crystal & symmetry & theory & bulk modulus B$_0$ [GPa] \\
\hline
MgPt$_2$Sn$_3$ & P$\bar{4}$m2 & DFT (r2SCAN) & 106 \\